{"compound": "SrV2O5", "space_group": "C2/c, monoclinic", "method": "r2SCAN+U", "atomic volume [Å3/atom]": 14.1}
{"compound": "Mg4Al2Te7", "space_group": "Cc, monoclinic", "method": "HSE", "calculated smallest direct gap [eV]": 2.89}
{"compound": "SrYbH2Cl2", "space_group": "P4mm, tetragonal", "method": "r²SCAN", "Vzz at the Sr nucleus [×10²¹ V/m²]": 0.20, "EFG asymmetry parameter η at the Sr site": 0.00, "Sr quadrupolar coupling constant CQ (absolute value) [MHz]": 1.48, "highest nuclear quadrupole resonance frequency of strontium [MHz]": 0.247, "Vzz at the H nucleus [×10²¹ V/m²]": -0.04, "EFG asymmetry parameter η at the H site": 0.21}
{"compound": "CaMo2O4", "space_group": "Fd-3m, cubic", "method": "r2SCAN+U", "bulk modulus B [GPa]": 148}
{"compound": "Ni2Ge", "space_group": "P-62m, hexagonal", "method": "r2SCAN-L", "remark": "doubtful: it includes the strain energy of another functional's geometry", "ΔEf [eV per atom]": -0.24, "observed": "Ni2Ge (Pnma): formation enthalpy -110.1 kJ/mol, or -0.3804 eV/atom"}
{"compound": "SrP2", "space_group": "P2_1/c, monoclinic", "system": "germanium substituting for phosphorus, site multiplicity 4, Wyckoff letter e, coordinates 0.43 0.6 0.28", "method": "HSE", "transition level ε(+/0) measured from the VBM [eV]": 0.18, "transition level ε(+/0) measured down from the CBM [eV]": 1.27, "transition level ε(0/-) measured from the VBM [eV]": 0.69, "transition level ε(0/-) measured down from the CBM [eV]": 0.76}
{"compound": "hexagonal Na3Bi", "space_group": "P63/mmc", "method": "r2SCAN+rVV10", "VB1–VB2 splitting [eV]": 0.00}
{"compound": "Al4AsSb3", "space_group": "Pmm2, orthorhombic", "method": "HSE", "calculated energy gap [eV]": 1.45}
{"compound": "AgMg2AlS4", "space_group": "I-42m, tetragonal", "system": "T = 300 K", "method": "r²SCAN", "frequency at 50% cumulative lattice thermal conductivity [cm-1]": 38, "frequency at 90% cumulative lattice thermal conductivity [cm-1]": 169}
{"compound": "GeV4Te4S4", "space_group": "F-43m, cubic", "method": "HSE", "calculated smallest direct gap [eV]": 0.27, "calculated electronic band gap Eg with SOC included [eV]": 0.23}
{"compound": "Sr3SSe2", "space_group": "P-3m1, trigonal", "method": "r²SCAN", "lattice constant a [angstrom]": 4.384, "unit cell dimension c [angstrom]": 10.75, "D_calc [g/cm^3]": 4.204, "mean nearest-neighbour (NN) spacing [angstrom]": 3.090}
{"compound": "Sc2IrAl3", "space_group": "P6_3/mmc, hexagonal", "method": "r²SCAN", "small-sphere absorption in water over the 400–700 nm range [μm²/μm³]": 16, "small-sphere absorption in water over the 700–1350 nm range [μm²/μm³]": 4.3}
{"compound": "ZnAlCr4S8", "space_group": "F-43m, cubic", "system": "T = 600 K", "method": "r²SCAN", "frequency at 50% cumulative lattice thermal conductivity [cm-1]": 57, "frequency at 90% cumulative lattice thermal conductivity [cm-1]": 153}
{"compound": "TaVCo", "space_group": "Imma, orthorhombic", "method": "r²SCAN", "magnetic moment per atom [μB per atom]": 0.00}
{"compound": "CaRh2IrC", "space_group": "P4/mmm, tetragonal", "method": "r²SCAN", "width of the photon-energy range with hyperbolic dispersion [eV]": 0.00, "average interband ε₂ between 800 and 2500 nm": 23}
{"compound": "Co2Si(101) (Pnma)/GeSb2Te4(0001) (R-3m)", "method": "r2SCAN+rVV10", "shortest interatomic distance across the interface [angstrom]": 2.41, "interfacial dipole shift [eV]": 0.44}